| compound | space group | method | result |
|---|---|---|---|
| CaGe$_2$Zn$_2$ | I4/mmm, tetragonal | PET-MAD-S 1.6 (machine-learned potential) | cell volume V (10 atoms) 192.9 Å³ |
| rutile zinc(II) fluoride | - | r2SCAN0 | unit cell volume 68.04 Å³; number of formula units Z 2 |
| CuO | P4/nmm | LDA | volume of the conventional unit cell 43.34 Å³; number of formula units Z 2 |
| LiGeB$_6$ | Cmce, orthorhombic | r2SCAN | cell volume V (64 atoms) 578.6 Å³ |
| ZnIn$_2$S$_2$Se$_2$ | Cmm2, orthorhombic | PBE | unit cell volume 372.7 Å³; number of formula units Z 2 |
| Ba$_2$InO$_3$Br | P4/nmm, tetragonal | r2SCAN+rVV10 | unit cell volume 277.8 Å³; number of atoms in the cell 14 |
| ordered Hg$_{0.5}$Zn$_{0.5}$Te | P3m1, trigonal | Stillinger-Weber (force field) | volume of the unit cell (4 atoms) 123.5 Å³ |
| sodium bismuth disulfide (NaBiS$_2$) | I4$_1$/amd, tetragonal | PET-MAD-S 1.6 (machine-learned potential) | unit cell volume 374.1 Å³; number of formula units Z 4 |
| δ-TaN | Fm-3m | LDA | cell volume V (Z = 4) 82.38 Å³; volume per atom 10.30 Å³ |
| Pt$_6$Ag$_5$Au | I4/mmm, tetragonal | EAM (force field) | cell volume 378.8 Å³; number of formula units Z 2 |
| TiTaSiGe | Pmm2, orthorhombic | PET-OMat-S (machine-learned potential) | unit cell volume 64.39 Å³; number of atoms in the cell 4 |
| LiTl$_2$Np$_3$O$_{12}$ | R-3m, rhombohedral | r2SCAN | cell volume V (hexagonal axes) 913.7 Å³; number of atoms in the cell 54 |
| Ni$_2$GaSi | P2$_1$, monoclinic | r2SCAN | unit-cell volume (8 atoms) 92.96 Å³ |
| Mn$_2$CoSi$_3$ | Cmmm, orthorhombic | PBEsol | volume of the unit cell (Z = 2) 156.1 Å³ |
| CsMgBi | P4/nmm, tetragonal | MACE-MPA-0 (machine-learned potential) | unit cell volume (6 atoms) 237.6 Å³; volume per atom 39.60 Å³ |
| SnWMoSe$_3$S$_3$ | Cm, monoclinic | r2SCAN+D3(BJ) | volume of the conventional unit cell 381.6 Å³; number of formula units Z 2 |
| ordered CuTe$_{0.2}$S$_{0.8}$ | R-3m, rhombohedral | r2SCAN+rVV10 | unit cell volume (hexagonal axes, 60 atoms) 1080 Å³ |
| GeTi$_2$C$_2$Sn | P3m1, trigonal | PBE | unit-cell volume 102.3 Å³; number of formula units Z 1 |
| PtCu$_2$Al | C2/m, monoclinic | PBEsol | unit cell volume 103.7 Å³; number of atoms in the cell 8; volume per atom 12.96 Å³ |
| Ni$_2$CuAl | Pmmm, orthorhombic | r2SCAN | cell volume 45.05 Å³; number of formula units Z 1 |
| Zn4S3Te | Amm2 | PBE | cell volume 358.4 Å³; number of formula units Z 2 |
| Y$_2$ZnGa$_2$ | C2/m, monoclinic | r2SCAN | unit-cell volume (Z = 4) 426.8 Å³ |
| Ra2SiO4 | Pnma | r2SCAN | volume of the conventional unit cell 480.8 Å³; number of atoms in the cell 28 |
| Mn2Pd2B | P4/mmm | r2SCAN | cell volume V 68.10 Å³; number of atoms in the cell 5 |